Simulation summary

Calculations on CaMg<sub>3</sub>H<sub>8</sub> (No. 71) with GGA-PBEsol yield a unit-cell volume of 269.5 Å³ and a number of formula units Z of 2.

With r2SCAN+rVV10, we obtain for Nd(OH)<sub>3</sub>·2H<sub>2</sub>O (No. 62) a volume of the conventional unit cell of 429.0 Å³, a number of formula units Z of 4 and a volume per atom of 8.250 Å³.

With r²SCAN, we obtain for NbRh<sub>7</sub> (No. 225) a cell volume of 451.2 Å³, a number of formula units Z of 4 and a volume per atom of 14.10 Å³.

Calculations on NiGe2 (I4/mcm) with WC yield a volume of the unit cell (12 atoms) of 171.2 Å³.

With HSE, we obtain for LiGaSn<sub>2</sub>N<sub>4</sub> (No. 121) a unit cell volume (Z = 2) of 209.0 Å³.

Calculations on orthorhombic Ti<sub>3</sub>Sn with DFT-LDA yield a unit cell volume of 268.0 Å³ and a number of formula units Z of 4.

With MACE-MPA-0 (machine-learned potential), we obtain for CoGe4 (Ccce) (remark: doubtful) a unit cell volume of 338.5 Å³ and a number of formula units Z of 4.

With GGA-PBEsol, we obtain for HfNb<sub>2</sub>B<sub>4</sub> (No. 71) a unit cell volume (14 atoms) of 148.0 Å³.

With PET-OMAD-S (machine-learned potential), we obtain for Ag2Nb2Se5S (Amm2) a conventional cell volume of 398.2 Å³ and a number of formula units Z of 2.

With r²SCAN, we obtain for Tl2Se2O7 (P1) a cell volume (11 atoms) of 200.6 Å³ and a volume per atom of 18.24 Å³.

Calculations on Sn<sub>3</sub>Ge<sub>12</sub>Si (No. 160) with r²SCAN yield a volume of the conventional unit cell (hexagonal axes) of 1195 Å³, a number of formula units Z of 3 and a volume per atom of 24.90 Å³.

Calculations on SrPdIn (No. 62) with r²SCAN yield a conventional cell volume of 298.9 Å³, a number of atoms in the cell of 12 and a volume per atom of 24.91 Å³.